Simulation summary

crystal & symmetry & system & functional & result \\
\hline
Cd$_3$PCl$_3$ & P$\bar{3}$m1 & T = 300 K & r²SCAN+rVV10 & lattice thermal conductivity along the a axis within a single 100 nm grain 0.79 W m-1 K-1; b-axis lattice thermal conductivity of a single 100 nm grain 0.79 W m-1 K-1; intragrain lattice thermal conductivity along c for a grain size of 100 nm 0.52 W m-1 K-1 \\
Ca2AgSi & Fm-3m & - & TM & formation energy -0.33 eV per atom \\
Ti$_4$GeSi$_3$ & P2$_1$/m & - & DFT-r2SCAN & incompressibility 150 GPa \\
Zr3Rh2Cu & Cmmm & - & DFT-r2SCAN & imaginary part of the dielectric constant due to interband transitions at 3 eV 9.1; imaginary part of the dielectric constant due to interband transitions at 5 eV 11 \\
L12 VRh$_3$(110)/hexagonal CrSi$_2$(10$\bar{1}$0) & - & - & r²SCAN+rVV10 & shortest interatomic distance across the interface 2.27 angstrom \\
Li2YBiTe4 & P2/m & - & DFT-PBEsol & V/N 28.1 A^3/atom \\
Ag4Al7 & Cm & - & DFT-r2SCAN & Re(ε) at 633 nm -24; ε″(633 nm) 22 \\
InGaSe2 & P3m1 & +4.5% shear strain between [11-20] and [0001] & rVV10 & minimum optical phonon frequency ω$_{min}$ at the Γ point (imaginary modes negative) 14.88 1/cm \\